Q: What does r2SCAN with spin–orbit coupling give for AuInCl4 (space group I-4)?
A: The Δ_SO is 0.24 eV, the VB spin splitting is 20 meV, the valence-band spin-splitting coefficient α is 0.15 eV Å and the conduction-band spin splitting Δ_c is 0.00 meV.